First-principles data

With r2SCAN meta-GGA, we obtain for the orthorhombic CaPd5Ge2 (103) surface (space group Immm, No. 71) (remark: on (103), S next to Ca, H to Pd) an activation barrier Ea for H2S(ads) dissociation calculated with the r2SCAN functional of 0.15 eV.